Computed values

At the DFT (r2SCAN) level, KBa3AgHgSb2 (space group No. 25) shows a volume of the unit cell (Z = 1) of 289.7 Å³. At the DFT (r2SCAN) level, Ba4Cu3Si (space group Amm2) shows a volume of the unit cell of 514.2 Å³, a number of formula units Z of 2 and a volume per atom of 32.14 Å³. According to DFT (r2SCAN), Y2Au4Zn3Al (space group No. 115) has a volume of the unit cell of 193.5 Å³ and a number of atoms in the cell of 10. According to r²SCAN+rVV10, Ra2CdBi2 (space group No. 72) has a volume of the unit cell (Z = 4) of 839.8 Å³. According to DFT (LDA), Ta2Ni3Rh (space group No. 166) has a volume of the unit cell (hexagonal axes) of 231.7 Å³ and a number of atoms in the cell of 18. At the vdW-DF3-opt2 level, SiF4 (tetrafluorosilane) (space group No. 217) shows a volume of the unit cell (Z = 2) of 152.1 Å³. At the DFT (r2SCAN) level, Li2OsSi (space group No. 216) shows a volume of the unit cell (Z = 4) of 193.3 Å³ and a volume per atom of 12.08 Å³. At the vdW-DF2 level, chalcopyrite copper aluminum telluride shows a volume of the unit cell (Z = 4) of 489.0 Å³. According to DFT (r2SCAN), CaZnHf2N4 (space group R-3m) has a volume of the unit cell (hexagonal axes, 24 atoms) of 293.3 Å³. According to DFT (r2SCAN), Mg3Y2Lu2Co2 (space group No. 6) has a volume of the unit cell (Z = 1) of 207.5 Å³. According to Stillinger-Weber (force field), ordered Cd0.125Hg0.125Zn0.75Te (space group No. 8) has a volume of the unit cell of 949.1 Å³, a number of atoms in the cell of 32 and a volume per atom of 29.66 Å³. According to DFT (r2SCAN), K3Tl3As2 (space group Cmmm) has a volume of the unit cell (16 atoms) of 566.6 Å³. According to PET-MAD-S 1.6 (machine-learned potential), SrI2 (strontium diiodide) (space group No. 189) has a volume of the unit cell of 343.8 Å³ and a number of formula units Z of 3. According to DFT (r2SCAN), Mg3Zr4 (space group No. 139) has a volume of the unit cell of 322.2 Å³ and a number of formula units Z of 2. According to DFT (r2SCAN), Li3NbO4 (trilithium niobate) (space group No. 215) has a volume of the unit cell (8 atoms) of 90.48 Å³. At the PET-MAD-S 1.6+D3(BJ) (machine-learned potential) level, AgInW2O8 (space group P2/c) shows a volume of the unit cell (24 atoms) of 298.8 Å³.